## monoclinic C6H8N2O3 [C2/c, #15], at 1.5 GPa
r2SCAN+D3(BJ) results
longest distance from N to its first shell of neighbours: 1.339 Å
change in volume: -7.700 %